{"formula": "Sr₂H₂Po", "sg": "I4/mmm, tetragonal", "xc": "r2SCAN", "mean Bader basin volume (Sr) [Å³]": 20.0, "mean Bader basin volume (H) [Å³]": 13.2, "mean Bader basin volume (Po) [Å³]": 51.5}
{"formula": "GaCu₃Ca₄", "sg": "Pmm2, orthorhombic", "xc": "r2SCAN", "states at the Fermi level per eV per atom of its element (Ca 3d)": 0.50, "states at the Fermi level per eV per atom of its element (Cu 3d)": 0.068, "states at the Fermi level per eV per atom of its element (Ga 4s)": 0.030, "states at the Fermi level per eV per atom of its element (Ga 4p)": 0.89}